First-principles data

Q: What does r²SCAN+rVV10 give for tetragonal CuCF6 (space group I4/mcm)?
A: The cell volume (Z = 4) is 409.9 Å³ and the volume per atom is 12.81 Å³.

Task: estimate the r2SCAN result for hexagonal Sc5Sn3P (space group P63/mcm).
Answer: volume of the unit cell 395.6 Å³ and number of formula units Z 2

Q: What does r2SCAN give for orthorhombic Lu2ReC2 (space group Pnma)?
A: The unit cell volume (Z = 4) is 307.2 Å³ and the volume per atom is 15.36 Å³.

Task: estimate the PBE result for CsMgP (space group P4/nmm).
Answer: unit cell volume (Z = 2) 183.1 Å³ and volume per atom 30.51 Å³

Q: What does r2SCAN give for monoclinic Cu2InGe (space group P21/m)?
A: The volume of the unit cell is 132.2 Å³ and the number of formula units Z is 2.

Q: What does PET-OMat-S (machine-learned potential) give for Hf3Fe2Ni (space group P4/mmm)?
A: The unit-cell volume is 93.67 Å³ and the number of atoms in the cell is 6.

Q: What does r²SCANh give for monoclinic Zn12WMo11O48 (space group C2)?
A: The unit cell volume is 1561 Å³ and the number of formula units Z is 2.

Task: estimate the PBEsol+U result for monoclinic MgBi2O6 (space group C2/m).
Answer: volume of the conventional unit cell 257.2 Å³ and number of formula units Z 2

Q: What does r²SCAN+SOC give for rhombohedral Hf2V2C3N (space group R-3m)?
A: The volume of the conventional unit cell (hexagonal axes, Z = 3) is 252.4 Å³.

Task: estimate the MACE-MPA-0 (machine-learned potential) result for tetragonal CaPbNb2O6 (space group P4/mmm).
Answer: conventional cell volume 134.8 Å³ and number of formula units Z 1

Task: estimate the WC result for tetragonal Pb3PdO4 (space group I4/mmm).
Answer: cell volume 255.5 Å³, number of formula units Z 2 and volume per atom 15.97 Å³

Task: estimate the PET-OMat-S (machine-learned potential) result for LaPd4Sn2 (space group I4/mcm).
Answer: volume of the conventional unit cell 572.6 Å³ and number of atoms in the cell 28

Q: What does BEEF-vdW give for monoclinic Hf3MoGa2 (space group P2/m)?
A: The unit cell volume (6 atoms) is 110.5 Å³.

Task: estimate the MACE-MPA-0 (machine-learned potential) result for hexagonal La2Ni8GaCu (space group P-6m2).
Answer: volume of the conventional unit cell 178.0 Å³ and number of atoms in the cell 12

Task: estimate the PBEsol result for tetragonal KPd2P2 (space group I4/mmm).
Answer: conventional cell volume (10 atoms) 206.1 Å³

Q: What does r2SCAN give for triclinic Mg2Ru7O18 (space group P-1)?
A: The conventional cell volume is 309.7 Å³ and the number of formula units Z is 1.